Calculated properties

Ag2ZnSiSe4 [#82] was studied in r²SCAN shifted to the HSE06 gap, where its index of refraction at 589 nm for light polarized perpendicular to the c-axis equals 2.89 and its c-axis refractive index at 589 nm equals 2.85.

Within r²SCAN shifted to the HSE06 gap, CsS2O4 [#14] is found to have a RI at 589 nm (19° from the c axis) of 1.63, a refractive index along the b axis at 589 nm of 1.69 and a 589 nm refractive index along an indicatrix axis inclined at 10° to a of 1.72.

Cu2MgO4 [#63] was studied in r²SCAN shifted to the HSE06 gap, where its refractive index na at 589 nm equals 5.76, its refractive index along the b axis at 589 nm equals 6.29 and its c-axis refractive index at 589 nm equals 4.47.

Within r²SCAN+rVV10 shifted to the HSE06 gap, Rb3PtO2 [#58] is found to have a refractive index na at 589 nm of 1.87, a refractive index along the b axis at 589 nm of 1.95 and a c-axis refractive index at 589 nm of 1.86.

Within r²SCAN+rVV10 shifted to the HSE06 gap, Fr2Pt3S4 [#69] is found to have a refractive index na at 589 nm of 2.71, a refractive index along the b axis at 589 nm of 2.72 and a c-axis refractive index at 589 nm of 2.57.

LiTl(NO3)2 [#15] was studied in r²SCAN shifted to the HSE06 gap, where its RI at 589 nm (25° from the c axis) equals 1.61, its refractive index along the b axis at 589 nm equals 1.91 and its 589 nm refractive index along an indicatrix axis inclined at 43° to a equals 1.93.

Within r²SCAN+U shifted to the HSE06 gap, Zn2V3O8 [#2] is found to have a RI at 589 nm (31° from the c axis) of 2.16, a RI at 589 nm (vibration direction 51° from b) of 2.41 and a 589 nm refractive index along an indicatrix axis inclined at 12° to a of 2.47.